Calculated properties

YIrCuGe2 in I-4m2 / r²SCAN / Ge 4s PDOS per atom integrated over occupied states: 1.3 / barycentre of the filled part of the Ge 4s band referenced to the Fermi energy: -9.74 eV / Ge 4p PDOS per atom integrated over occupied states: 3.0 / barycentre of the filled part of the Ge 4p band referenced to the Fermi energy: -4.02 eV
Nb₂ScGe₂ in P4/mbm, #127 / r²SCAN / cell volume per atom: 17 Å3/atom
NiPt₄Fe₄ in I4/mmm, #139 / GGA-PBEsol / formation energy per atom: -0.1 eV per atom
La₂OSe₂ in Cmc2₁, #36 / r2SCAN+rVV10 / average electron effective mass: 0.66 mₑ